First-principles data

## Al2Ca3O6 [I4/mmm], substitutional La on the Ca site (La_Ca), Wyckoff 4e, x = 0, y = 0, z = 0.18
r2SCAN with HSE06 band edges results
transition level ε(+1/0) measured from the VBM: 3.55 eV
donor ionization energy (+1/0): 0.65 eV
acceptor ionization energy (0/-1): 4.00 eV
transition level ε(0/-1) measured down from the CBM: 0.21 eV

## CsAgBr2 [Cmcm], (010) surface, ending in Br over Cs, from the bulk band edges
r2SCAN+rVV10 results
valence band maximum below the vacuum level: 4.90 eV

## RuCuZn2 [R-3m]
r2SCAN results
atomic volume: 13.2 Å³/atom

## Ir2SrGeSi [I4mm]
r2SCAN results
calculated band gap Eg: 0.00 eV

## B3GaAlSb5 [R3m]
HSEsol+SOC results
remark: doubtful: the gap is so narrow that the bands may be crossed or inverted
calculated minimum direct energy gap: 0.220 eV

## Pd4Zr3Ge4 [Immm]
r2SCAN results
shear modulus μ: 74.5 GPa
elastic modulus (E): 193 GPa
transverse contraction ratio: 0.30
ρ: 8.77 g/cm3
bulk modulus (K): 160 GPa
universal elastic anisotropy index: 0.12

## VScLiO4 [Imma]
r2SCAN+U results
magnetic moment: 0.00 Bohr magnetons per atom

## wurtzite AlN [P63mc], substitutional Be on the Al site neighboring substitutional Ca on the Al site (Be_Al–Ca_Al)
HSE06 results
remark: the host may rearrange around Be_Al–Ca_Al(+2); shallow levels aren't counted
highest stable charge state q_max: 2 e

## Ge2Te3 [P-31m]
r2SCAN+D4 results
ρ: 5.89 g/cm3
signed distance to the hull of all other phases (positive above): 20 meV atom⁻¹
DOS at the Fermi level: 0.40 per eV per atom

## TaZr5N6 [C2/m]
r2SCAN results
unscreened Drude plasma energy: 8.09 eV
minimum unscreened plasma energy over polarizations: 7.99 eV
first (lowest) plasmon energy: 3.52 eV
width of the transparency window above the plasmon: 0.00 eV
negative of the ratio of the real to the imaginary part of the permittivity at 633 nm: 7.7
solar absorptance αs (opaque): 10 %

## W6Fe6C [Fd-3m], double counting: fixed, bands: r2scan, kelvin: 600
r2SCAN+DMFT at 600 K with a fixed double counting, paramagnetic, with an assumed rate for phonons results
DMFT resistivity at 600 K: 71 uOhm cm

## CoLaGe [P4/nmm]
PBEsol+SOC results
magnetic moment: 0.12 Bohr magnetons per atom

## zircon (ZrSiO4), (110)-oriented surface, 2 O termination above ZrSi
r2SCAN results
position of filled surface states above the valence band edge: 0.26 eV
depth of empty surface states below the conduction band minimum: 0.14 eV
mean tensile surface stress (τ11 + τ22)/2: 3.0 N/m

## NbHfAs [P4/nmm]
PET-OMAD-S (machine-learned potential) results
remark: doubtful: the cell is unstable against strain in DFT
K0: 156 GPa

## C18H15Br2Sb [Fdd2]
r2SCAN+rVV10 results
electron occupation of the 4p subshell per bromine atom: 5.5
DOS-weighted average of E − E_VBM over occupied Br 4p states: -0.95 eV

## Bi3O4Br [Pnna]
r2SCAN results
electron polaron coupling constant α: 1.99
electron polaron binding energy Ep: 68 meV
polaron mass for electrons: 0.53 m0
Fröhlich α (holes): 8.31
averaged LO-phonon energy ELO: 33 meV